Simulation summary

According to r²SCAN+rVV10, the 99Ru nuclear gamma resonance (NGR) spectrum of Hg3RuO2F6 (P-3m1) has a δIS (Ru, rel. to Ru metal) of -0.34 mm/s, a Ru quadrupole coupling constant of -1.94 mm/s, a Vzz at the Ru nucleus of -25.0 ×10²¹ V/m² and a (Vxx − Vyy)/Vzz at the Ru site of 0.00.